Simulation summary

DFT-r2SCAN gives CeCo2Al8 in Pbam a ⟨V_Bader⟩(Ce) of 21.4 Å3, a ⟨V_Bader⟩(Co) of 30.6 Å3 and a ⟨V_Bader⟩(Al) of 11.7 Å3.

DFT-r2SCAN gives LaRh2Zn2B in P4/mmm a ⟨V_Bader⟩(La) of 21.8 Å3, a ⟨V_Bader⟩(Rh) of 18.0 Å3, a ⟨V_Bader⟩(Zn) of 15.9 Å3 and a ⟨V_Bader⟩(B) of 8.7 Å3.

DFT-r2SCAN gives Sr2PdCuIn4 in Amm2 a ⟨V_Bader⟩(Sr) of 20.3 Å3, a ⟨V_Bader⟩(Pd) of 24.6 Å3, a ⟨V_Bader⟩(Cu) of 19.7 Å3 and a ⟨V_Bader⟩(In) of 28.2 Å3.

r²SCAN+rVV10 gives WMoTe2Se2 in P3m1 a ⟨V_Bader⟩(W) of 15.5 Å3, a ⟨V_Bader⟩(Mo) of 15.0 Å3, a ⟨V_Bader⟩(Te) of 28.6 Å3 and a ⟨V_Bader⟩(Se) of 25.2 Å3.

DFT-r2SCAN predicts that Rb3TeF8 in I-42m has a ⟨V_Bader⟩(Rb) of 27.1 Å3, a ⟨V_Bader⟩(Te) of 9.8 Å3 and a ⟨V_Bader⟩(F) of 15.1 Å3.

DFT-r2SCAN predicts that Ba6La2Ga4O15 in Cc has a ⟨V_Bader⟩(Ba) of 23.4 Å3, a ⟨V_Bader⟩(La) of 17.5 Å3, a ⟨V_Bader⟩(Ga) of 8.6 Å3 and a ⟨V_Bader⟩(O) of 14.8 Å3.

DFT-r2SCAN predicts that Hf4CoCuP2 in Pm has a ⟨V_Bader⟩(Hf) of 14.3 Å3, a ⟨V_Bader⟩(Co) of 16.9 Å3, a ⟨V_Bader⟩(Cu) of 17.0 Å3 and a ⟨V_Bader⟩(P) of 19.5 Å3.

DFT-r2SCAN predicts that YScMgCo in P4mm has a ⟨V_Bader⟩(Y) of 19.2 Å3, a ⟨V_Bader⟩(Sc) of 14.0 Å3, a ⟨V_Bader⟩(Mg) of 24.9 Å3 and a ⟨V_Bader⟩(Co) of 29.0 Å3.

r²SCAN+rVV10 gives PbC2O4 in P-1 a ⟨V_Bader⟩(Pb) of 22.2 Å3, a ⟨V_Bader⟩(C) of 4.6 Å3 and a ⟨V_Bader⟩(O) of 14.5 Å3.

DFT-r2SCAN predicts that Cu4Au3Zn4 in Immm has a ⟨V_Bader⟩(Cu) of 12.1 Å3, a ⟨V_Bader⟩(Au) of 18.9 Å3 and a ⟨V_Bader⟩(Zn) of 12.1 Å3.

DFT-r2SCAN predicts that LaPt2Al5 in Immm has a ⟨V_Bader⟩(La) of 22.7 Å3, a ⟨V_Bader⟩(Pt) of 37.5 Å3 and a ⟨V_Bader⟩(Al) of 10.4 Å3.

DFT-r2SCAN predicts that Ti3MnCu2Al3 in P-62m has a ⟨V_Bader⟩(Ti) of 11.1 Å3, a ⟨V_Bader⟩(Mn) of 18.7 Å3, a ⟨V_Bader⟩(Cu) of 19.3 Å3 and a ⟨V_Bader⟩(Al) of 13.4 Å3.